Calculated properties

FrSn2Cl5 (I4/mcm); r²SCAN+rVV10; electron effective mass mn* (density of states) 1.5 m_0; NC (300 K) 4.5e+19 cm^-3; ΔE to next CB 0.29 eV; hole effective mass mp* 3.3 m_0; valence band DOS mass 6.8 m_0; effective valence band density of states (300 K) 4.5e+20 cm^-3
C7H8AgN3O4 (P-1); r²SCAN+rVV10; electron effective mass mn* (density of states) 5.3 m_0; NC (300 K) 3e+20 cm^-3; ΔE to next CB 0.13 eV; hole effective mass mp* 2.1 m_0; valence band DOS mass 4.4 m_0; effective valence band density of states (300 K) 2.3e+20 cm^-3